We ran r²SCAN on ScNi4Cd (F-43m) and found that its calculated energy band gap is 0.00 eV.
When Ti2Nb3Ge3 (Cmcm) is calculated with r²SCAN, the Ge 4p PDOS per atom integrated over occupied states is 3.0 and the centre of gravity of the occupied Ge 4p states with respect to the Fermi energy is -3.38 eV.
When SbS8Cl3 (P-1) is calculated with r2SCAN+rVV10, the ∂E_g/∂p is -217 meV/GPa, the calculated ∂E_g/∂(ln V) is 2.26 eV, the calculated slope of the minimum direct gap vs. ln(V/V_0) is 1.94 eV and the K is 10.4 GPa.
When Ba4Hf3PbO12 (P4/mmm) is calculated with GGA-PBEsol, the elastic Debye temperature θ_D is 453.7 K.
When monoclinic InVO4 (C2/m) is calculated with r²SCAN, the NN V–O separation is 1.66 Å and the NN In–O separation is 2.09 Å.
We ran r²SCAN on LaIn2 (Imma) and found that its phonon free energy F_ph(50 K) is 16 meV atom⁻¹, its phonon free energy F_ph(100 K) is 8 meV atom⁻¹, its phonon free energy F_ph(200 K) is -22 meV atom⁻¹, its phonon free energy F_ph(298 K) is -65 meV atom⁻¹, its phonon free energy F_ph(600 K) is -240 meV atom⁻¹ and its phonon free energy F_ph(1000 K) is -532 meV atom⁻¹.
We ran r2SCAN+rVV10 on CuCoCr2Te6 (P3m1) (remark: the magnetic order is undecided) and found that its magnetic moment is 0.55 μ_B/atom.
When antimony on the tellurium site (Sb_Te) (next to 5 Mn) in Mn3AlTe6 (P1) (1/18 substitution) is calculated with PBEsol+DMFT, the largest persistent d-electron local moment in the paramagnet is 3.530 μB and the largest instantaneous d-shell moment m_inst is 3.686 μB.
We ran r²SCAN on a neutral O vacancy in Ag2WO4 (Pnnm) (O-rich) and found that its formation enthalpy is 3.41 eV.
When NaCeVF6 (P-31c) is calculated with r2SCAN+U, the energy above the convex hull is 113 meV atom⁻¹ and the density is 4.14 g cm⁻³.
We ran optB88-vdW on the (001) surface of ZrMoSi (Pnma) (16.3 Å film) and found that its calculated energy band gap is 0.00 eV.
We ran r²SCAN on barium indium niobate (Fm-3m) and found that its √⟨u²⟩ per Cartesian component for Ba at 298 K is 0.082 Å, its √⟨u²⟩ per Cartesian component for In at 298 K is 0.056 Å, its √⟨u²⟩ per Cartesian component for Nb at 298 K is 0.055 Å and its √⟨u²⟩ per Cartesian component for O at 298 K is 0.094 Å.